Mn₂GeTe₄ in I-42m by DFT (PBEsol) -> unit cell volume 414.6 Å³, number of formula units Z 2
Mo₅Pt₃ in Cmmm by r2SCAN meta-GGA -> cell volume 244.3 Å³, number of atoms in the cell 16, volume per atom 15.27 Å³
InAl₂NAs₂ in P3m1 by DFT (PBEsol) -> unit cell volume (Z = 1) 120.2 Å³
LuPd3 in Pm-3m by r²SCAN+rVV10 -> unit cell volume (4 atoms) 65.40 Å³
MgPtO2 in Cmmm by r2SCAN meta-GGA -> volume of the conventional unit cell 179.5 Å³, number of atoms in the cell 16
TaVCo₄ in F-43m by MACE-MPA-0 (machine-learned potential) -> unit-cell volume 294.8 Å³, number of atoms in the cell 24
cesium silver indium chloride double perovskite by PET-MAD-S 1.6+D3(BJ) (machine-learned potential) -> unit cell volume 1142 Å³, number of atoms in the cell 40
Na₂ZnS₂ in Ibam by HSE06+D3 -> unit cell volume 394.4 Å³, number of atoms in the cell 20